Computed values

| Compound | Symmetry | Case | Functional | Remark | Result |
|---|---|---|---|---|---|
| NiTaTi | Fmmm, No. 69 | - | r²SCAN | - | magnetic moment 0.0 μB per atom |
| hexagonal TaSi$_{2}$(10$\bar{1}$0)/monoclinic In$_{2}$Ge$_{2}$O$_{7}$(010) interface | - | - | r2SCAN+rVV10 with HSE06 band edges | this method failed a lab check: a barrier's change between two metals on one substrate | electron barrier 0.02 eV; hole barrier 3.86 eV |
| LaBiSnO6 | P-31c | at 300 K | r²SCAN | - | frequency below which heat is carried (50%) 53 cm-1; frequency below which heat is carried (90%) 176 cm-1 |
| V3GeCN | P-3m1 | - | r²SCAN | - | nearest neighbours (V–C) 2.00 Å; nearest neighbours (V–N) 2.03 Å; nearest neighbours (V–Ge) 2.65 Å |
| Cu$_{4}$O$_{3}$ | I4$_{1}$/amd, No. 141 | - | r²SCAN | - | tensile strain at the peak stress 25 %; ideal tensile strength along c 37.1 GPa |
| Lu$_{2}$CuS$_{2}$O$_{14}$Te$_{2}$ | P$\bar{1}$, No. 2 | at 300 K | r²SCAN | - | median free path (heat carriers) 24 nm; median speed (heat carriers) 2.2 km/s; median lifetime (heat carriers) 9.8 ps |
| GaCu$_{6}$ | R$\bar{3}$, No. 148 | - | r²SCAN | - | formation energy 0.0 eV per atom |
| Cs2GeF6 | Fm-3m | holes | HSE06+SOC | The holes are so heavy that they may hop rather than move in bands, which the calculation assumes | Seebeck coefficient at 900 K (doping 1e+18 per cm³) 1007 μV/K; Seebeck coefficient at 900 K (doping 1e+19 per cm³) 810 μV/K; Seebeck coefficient at 900 K (doping 1e+20 per cm³) 612 μV/K; Seebeck coefficient at 900 K (doping 1e+21 per cm³) 416 μV/K |
| MgSr$_{2}$H$_{6}$ | P$\bar{3}$m1, No. 164 | - | PET-MAD-S 1.6+D3(BJ) (machine-learned potential) | - | volume 12 Å³ per atom |
| ZrCe$_{3}$Rb$_{3}$S$_{8}$ | R$\bar{3}$m, No. 166 | - | r2SCAN+rVV10 | - | hole mass (in the ab plane) 48 m_e |
| CF$_{4}$ phase II | - | - | HSE06+D3 | - | density 2.178 g/cm³; mean distance to the nearest neighbour 1.326 Å; β of the conventional cell 119.4 °; shortest distance from F to its first shell of neighbours 1.325 Å; longest distance from F to its first shell of neighbours 1.326 Å |
| CrOCl | Pmmn, No. 59 | - | r2SCAN+U+rVV10 | - | magnetic moment 1.0 μB per atom |
| Cu$_{4}$RhLa | Cmmm, No. 65 | - | r²SCAN | - | elastic constant (C44) 56.2 GPa; elastic constant (C55) 40.9 GPa; elastic constant (C66) 58.4 GPa |
| Ba$_{2}$Te$_{2}$S$_{5}$ | P$\bar{1}$, No. 2 | - | r2SCAN+rVV10 | - | electron effective mass 1.30 electron masses |
| SrPb2SnTe4 | P2/m | - | GGA-PBEsol | - | formation energy -0.7 eV per atom |
| Au$_{2}$NaO$_{4}$ | I4$_{1}$/a, No. 88 | - | r²SCAN | - | magnetisation 0.12 T; spin polarisation at Fermi level -100 % |
| RhFeTi$_{4}$ | P4/mmm, No. 123 | -0.5% uniaxial strain along [110] | MS-PBEl | - | density of states within about 0.2 eV of the Fermi level 0.776 states/eV per atom; energy relative to the unstrained cell 0.383 meV/atom; uniaxial stress, positive in tension -1.030 GPa |
| MnN | I4/mmm, No. 139 | -1% biaxial strain in the (100) plane | DFT-LDA | - | magnetic moment 0.0 μB per atom |
| AlCuZr | P$\bar{6}$2m, No. 189 | - | r²SCAN | - | volume 16 Å³ per atom |
| Ba6STeSe4 | C2/m | - | HSE | - | theoretical smallest direct gap 2.942 eV |
| 1T-HfSe2 | P-3m1 | electrons | HSE06+SOC | - | Seebeck coefficient at 300 K (doping 1e+18 per cm³) -572 μV/K; Seebeck coefficient at 300 K (doping 1e+19 per cm³) -375 μV/K; Seebeck coefficient at 300 K (doping 1e+20 per cm³) -192 μV/K; Seebeck coefficient at 300 K (doping 1e+21 per cm³) -71 μV/K |
| Rh$_{4}$La$_{2}$Ge$_{3}$As | P$\bar{4}$m2, No. 115 | - | r²SCAN | - | quadrupole coupling size (As) 68.1 MHz; highest NQR line (As) 34.1 MHz |
| AlAuTe$_{2}$ | Pccm, No. 49 | conduction electrons | r2SCAN+SOC | - | highest power factor over relaxation time (300 K) 2.4 ×10¹⁰ W/(m K² s); highest power factor over relaxation time (600 K) 6.7 ×10¹⁰ W/(m K² s); highest power factor over relaxation time (900 K) 15 ×10¹⁰ W/(m K² s) |
| Cu$_{3}$Ba$_{2}$O$_{4}$Br$_{2}$ | I4/mmm, No. 139 | - | HSE | - | theoretical least direct gap 3.13 eV |